Formula & Symmetry & Theory & Result \\
\hline
Ca2Cu3AgAl4 & P-4m2 & r2SCAN & plasma frequency ωp 5.91 eV; √⟨v_F²⟩ 7.28 ×10⁵ m/s; figure of merit ρ0λ 10.7 ×10⁻¹⁶ Ω m²; minimum plasma frequency 4.42 eV; maximum plasma frequency 6.53 eV; figure of merit ρλ along the optimal transport axis 8.78 ×10⁻¹⁶ Ω m² \\
AgCuBr3 & C2/c & r2SCAN+U+rVV10 & plasma frequency ωp 1.63 eV; √⟨v_F²⟩ 1.66 ×10⁵ m/s; figure of merit ρ0λ 34.0 ×10⁻¹⁶ Ω m²; minimum plasma frequency 1.44 eV; maximum plasma frequency 1.88 eV; figure of merit ρλ along the optimal transport axis 25.6 ×10⁻¹⁶ Ω m² \\
La2NiPd4As3 & P-4m2 & r2SCAN & plasma frequency ωp 2.61 eV; √⟨v_F²⟩ 3.13 ×10⁵ m/s; figure of merit ρ0λ 25.6 ×10⁻¹⁶ Ω m²; minimum plasma frequency 1.47 eV; maximum plasma frequency 3.02 eV; figure of merit ρλ along the optimal transport axis 19.4 ×10⁻¹⁶ Ω m² \\
ThAgSn & P63/mmc & r2SCAN & plasma frequency ωp 2.84 eV; √⟨v_F²⟩ 3.86 ×10⁵ m/s; figure of merit ρ0λ 24.4 ×10⁻¹⁶ Ω m²; minimum plasma frequency 2.16 eV; maximum plasma frequency 3.86 eV; figure of merit ρλ along the optimal transport axis 13.0 ×10⁻¹⁶ Ω m² \\
Ba3GaAlGe2 & Imm2 & r2SCAN & plasma frequency ωp 2.08 eV; √⟨v_F²⟩ 3.83 ×10⁵ m/s; figure of merit ρ0λ 45.4 ×10⁻¹⁶ Ω m²; minimum plasma frequency 0.66 eV; maximum plasma frequency 2.88 eV; figure of merit ρλ along the optimal transport axis 24.9 ×10⁻¹⁶ Ω m² \\
AgBi2IrO6 & R3 & r2SCAN & plasma frequency ωp 0.59 eV; √⟨v_F²⟩ 1.53 ×10⁵ m/s; figure of merit ρ0λ 229 ×10⁻¹⁶ Ω m²; minimum plasma frequency 0.41 eV; maximum plasma frequency 0.66 eV; figure of merit ρλ along the optimal transport axis 186 ×10⁻¹⁶ Ω m² \\
Sr2PtSn3 & Fmmm & r2SCAN & plasma frequency ωp 2.91 eV; √⟨v_F²⟩ 4.94 ×10⁵ m/s; figure of merit ρ0λ 30.4 ×10⁻¹⁶ Ω m²; minimum plasma frequency 2.18 eV; maximum plasma frequency 3.35 eV; figure of merit ρλ along the optimal transport axis 22.9 ×10⁻¹⁶ Ω m² \\
SrPdAl3 & I4mm & r2SCAN & plasma frequency ωp 5.45 eV; √⟨v_F²⟩ 7.65 ×10⁵ m/s; figure of merit ρ0λ 13.1 ×10⁻¹⁶ Ω m²; minimum plasma frequency 5.32 eV; maximum plasma frequency 5.51 eV; figure of merit ρλ along the optimal transport axis 12.4 ×10⁻¹⁶ Ω m² \\
Zr4Nb2Ge3C3 & C2/c & r2SCAN & plasma frequency ωp 3.82 eV; √⟨v_F²⟩ 4.71 ×10⁵ m/s; figure of merit ρ0λ 17.1 ×10⁻¹⁶ Ω m²; minimum plasma frequency 2.73 eV; maximum plasma frequency 4.35 eV; figure of merit ρλ along the optimal transport axis 13.6 ×10⁻¹⁶ Ω m² \\
La2AgZn4Si3 & P-4m2 & r2SCAN & plasma frequency ωp 2.82 eV; √⟨v_F²⟩ 4.74 ×10⁵ m/s; figure of merit ρ0λ 34.2 ×10⁻¹⁶ Ω m²; minimum plasma frequency 1.41 eV; maximum plasma frequency 3.30 eV; figure of merit ρλ along the optimal transport axis 26.3 ×10⁻¹⁶ Ω m² \\
YScPtAu & P4mm & r2SCAN & plasma frequency ωp 5.93 eV; √⟨v_F²⟩ 6.23 ×10⁵ m/s; figure of merit ρ0λ 9.23 ×10⁻¹⁶ Ω m²; minimum plasma frequency 5.52 eV; maximum plasma frequency 6.12 eV; figure of merit ρλ along the optimal transport axis 8.83 ×10⁻¹⁶ Ω m² \\
ScTi2Pt9 & P4/mmm & r2SCAN & plasma frequency ωp 2.91 eV; √⟨v_F²⟩ 3.93 ×10⁵ m/s; figure of merit ρ0λ 25.8 ×10⁻¹⁶ Ω m²; minimum plasma frequency 2.65 eV; maximum plasma frequency 3.03 eV; figure of merit ρλ along the optimal transport axis 24.3 ×10⁻¹⁶ Ω m² \\
Ba4GeBi & C2/c & r2SCAN & plasma frequency ωp 1.55 eV; √⟨v_F²⟩ 3.01 ×10⁵ m/s; figure of merit ρ0λ 68.8 ×10⁻¹⁶ Ω m²; minimum plasma frequency 0.93 eV; maximum plasma frequency 2.26 eV; figure of merit ρλ along the optimal transport axis 35.7 ×10⁻¹⁶ Ω m² \\
MnPt2Cu6 & C2/m & r2SCAN & plasma frequency ωp 4.67 eV; √⟨v_F²⟩ 5.73 ×10⁵ m/s; figure of merit ρ0λ 13.8 ×10⁻¹⁶ Ω m²; minimum plasma frequency 4.20 eV; maximum plasma frequency 5.39 eV; figure of merit ρλ along the optimal transport axis 10.7 ×10⁻¹⁶ Ω m² \\
CaBi4 & C2/c & r2SCAN+rVV10 & plasma frequency ωp 3.42 eV; √⟨v_F²⟩ 5.82 ×10⁵ m/s; figure of merit ρ0λ 26.7 ×10⁻¹⁶ Ω m²; minimum plasma frequency 3.20 eV; maximum plasma frequency 3.59 eV; figure of merit ρλ along the optimal transport axis 24.2 ×10⁻¹⁶ Ω m² \\
Zr3BSe2 & Fddd & r2SCAN & plasma frequency ωp 1.47 eV; √⟨v_F²⟩ 2.43 ×10⁵ m/s; figure of merit ρ0λ 63.5 ×10⁻¹⁶ Ω m²; minimum plasma frequency 1.04 eV; maximum plasma frequency 1.83 eV; figure of merit ρλ along the optimal transport axis 48.8 ×10⁻¹⁶ Ω m² \\
YMgPd2 & P4/mmm & r2SCAN & plasma frequency ωp 5.91 eV; √⟨v_F²⟩ 8.61 ×10⁵ m/s; figure of merit ρ0λ 12.3 ×10⁻¹⁶ Ω m²; minimum plasma frequency 5.63 eV; maximum plasma frequency 6.45 eV; figure of merit ρλ along the optimal transport axis 10.0 ×10⁻¹⁶ Ω m² \\
BaPdAl2 & Cmcm & r2SCAN & plasma frequency ωp 3.82 eV; √⟨v_F²⟩ 5.25 ×10⁵ m/s; figure of merit ρ0λ 18.7 ×10⁻¹⁶ Ω m²; minimum plasma frequency 2.85 eV; maximum plasma frequency 4.24 eV; figure of merit ρλ along the optimal transport axis 16.3 ×10⁻¹⁶ Ω m² \\
Pd5Te2 & C2/c & r2SCAN & plasma frequency ωp 3.06 eV; √⟨v_F²⟩ 4.25 ×10⁵ m/s; figure of merit ρ0λ 23.1 ×10⁻¹⁶ Ω m²; minimum plasma frequency 2.96 eV; maximum plasma frequency 3.13 eV; figure of merit ρλ along the optimal transport axis 22.1 ×10⁻¹⁶ Ω m² \\
YGeSe & I4/mmm & r2SCAN & plasma frequency ωp 5.17 eV; √⟨v_F²⟩ 8.38 ×10⁵ m/s; figure of merit ρ0λ 18.6 ×10⁻¹⁶ Ω m²; minimum plasma frequency 0.90 eV; maximum plasma frequency 6.30 eV; figure of merit ρλ along the optimal transport axis 12.7 ×10⁻¹⁶ Ω m² \\
Ti5MoIr6 & Immm & r2SCAN & plasma frequency ωp 3.62 eV; √⟨v_F²⟩ 4.27 ×10⁵ m/s; figure of merit ρ0λ 17.4 ×10⁻¹⁶ Ω m²; minimum plasma frequency 3.13 eV; maximum plasma frequency 3.87 eV; figure of merit ρλ along the optimal transport axis 14.0 ×10⁻¹⁶ Ω m² \\
Nb4InSiC2 & P-6m2 & r2SCAN & plasma frequency ωp 3.50 eV; √⟨v_F²⟩ 4.30 ×10⁵ m/s; figure of merit ρ0λ 19.6 ×10⁻¹⁶ Ω m²; minimum plasma frequency 2.24 eV; maximum plasma frequency 3.98 eV; figure of merit ρλ along the optimal transport axis 15.4 ×10⁻¹⁶ Ω m² \\
Mn3CoRh2As3 & Amm2 & r2SCAN & plasma frequency ωp 2.54 eV; √⟨v_F²⟩ 2.48 ×10⁵ m/s; figure of merit ρ0λ 21.8 ×10⁻¹⁶ Ω m²; minimum plasma frequency 2.23 eV; maximum plasma frequency 2.96 eV; figure of merit ρλ along the optimal transport axis 15.8 ×10⁻¹⁶ Ω m² \\
Ni2MnAl & P4/mmm & r2SCAN & plasma frequency ωp 5.54 eV; √⟨v_F²⟩ 6.53 ×10⁵ m/s; figure of merit ρ0λ 11.2 ×10⁻¹⁶ Ω m²; minimum plasma frequency 5.18 eV; maximum plasma frequency 6.19 eV; figure of merit ρλ along the optimal transport axis 7.67 ×10⁻¹⁶ Ω m² \\
PdAu3In3Sn3 & P3m1 & r2SCAN & plasma frequency ωp 6.04 eV; √⟨v_F²⟩ 9.78 ×10⁵ m/s; figure of merit ρ0λ 13.7 ×10⁻¹⁶ Ω m²; minimum plasma frequency 3.91 eV; maximum plasma frequency 6.87 eV; figure of merit ρλ along the optimal transport axis 10.6 ×10⁻¹⁶ Ω m² \\
Ni2AuSn4 & R-3m & r2SCAN & plasma frequency ωp 5.75 eV; √⟨v_F²⟩ 8.28 ×10⁵ m/s; figure of merit ρ0λ 13.1 ×10⁻¹⁶ Ω m²; minimum plasma frequency 4.18 eV; maximum plasma frequency 6.39 eV; figure of merit ρλ along the optimal transport axis 10.6 ×10⁻¹⁶ Ω m² \\
La2Rh4Sb3Te & P-4m2 & r2SCAN & plasma frequency ωp 2.99 eV; √⟨v_F²⟩ 3.42 ×10⁵ m/s; figure of merit ρ0λ 21.1 ×10⁻¹⁶ Ω m²; minimum plasma frequency 1.70 eV; maximum plasma frequency 3.46 eV; figure of merit ρλ along the optimal transport axis 16.3 ×10⁻¹⁶ Ω m² \\
Y2TiRh5B2 & P4/mbm & r2SCAN & plasma frequency ωp 3.37 eV; √⟨v_F²⟩ 4.86 ×10⁵ m/s; figure of merit ρ0λ 22.0 ×10⁻¹⁶ Ω m²; minimum plasma frequency 1.81 eV; maximum plasma frequency 5.25 eV; figure of merit ρλ along the optimal transport axis 9.38 ×10⁻¹⁶ Ω m² \\
Ni2Se2BrCl & Pmm2 & r2SCAN+rVV10 & plasma frequency ωp 2.38 eV; √⟨v_F²⟩ 3.49 ×10⁵ m/s; figure of merit ρ0λ 34.4 ×10⁻¹⁶ Ω m²; minimum plasma frequency 1.38 eV; maximum plasma frequency 3.31 eV; figure of merit ρλ along the optimal transport axis 22.9 ×10⁻¹⁶ Ω m² \\
Sc4Ru3Sn & R-3m & r2SCAN & plasma frequency ωp 3.78 eV; √⟨v_F²⟩ 4.68 ×10⁵ m/s; figure of merit ρ0λ 16.9 ×10⁻¹⁶ Ω m²; minimum plasma frequency 3.57 eV; maximum plasma frequency 3.87 eV; figure of merit ρλ along the optimal transport axis 16.1 ×10⁻¹⁶ Ω m² \\
CaNi4Ge6 & I-42m & r2SCAN & plasma frequency ωp 3.73 eV; √⟨v_F²⟩ 4.34 ×10⁵ m/s; figure of merit ρ0λ 16.6 ×10⁻¹⁶ Ω m²; minimum plasma frequency 3.55 eV; maximum plasma frequency 3.82 eV; figure of merit ρλ along the optimal transport axis 16.1 ×10⁻¹⁶ Ω m² \\
Ta3Al2C & P4132 & r2SCAN & plasma frequency ωp 2.20 eV; √⟨v_F²⟩ 3.15 ×10⁵ m/s; figure of merit ρ0λ 34.0 ×10⁻¹⁶ Ω m² \\